{"formula": "ordered Ta₀.₅Nb₁.₅O₅", "sg": "Pm, no. 6", "xc": "MACE-MPA-0 (machine-learned potential)", "unit-cell volume [Å³]": 204.1, "number of atoms in the cell": 14}
{"formula": "ordered Ba₀.₅Ca₀.₅SnO₃", "sg": "Imm2, no. 44", "xc": "GGA-PBEsol", "unit-cell volume [Å³]": 268.6, "number of atoms in the cell": 20}
{"formula": "HfTa₈MoGa₂", "sg": "Cccm, no. 66", "xc": "r²SCAN", "unit-cell volume (Z = 4) [Å³]": 841.4}
{"formula": "Nb2MoCrN4", "sg": "P-6m2", "xc": "r²SCAN", "unit-cell volume [Å³]": 79.14, "number of formula units Z": 1}
{"formula": "ScPbIO₆", "sg": "P312, no. 149", "xc": "MACE-MPA-0 (machine-learned potential)", "unit-cell volume [Å³]": 138.6, "number of formula units Z": 1}
{"formula": "BaZnSi", "sg": "P6₃/mmc, no. 194", "xc": "r²SCAN", "unit-cell volume (6 atoms) [Å³]": 161.3, "volume per atom [Å³]": 26.88}
{"formula": "1T-tantalum disulfide", "sg": "P3̄m1, no. 164", "xc": "LDA", "unit-cell volume [Å³]": 52.69, "number of atoms in the cell": 3, "volume per atom [Å³]": 17.56}
{"formula": "Sn3SiO5", "sg": "P-6", "xc": "r2SCAN+rVV10", "unit-cell volume (Z = 1) [Å³]": 149.6}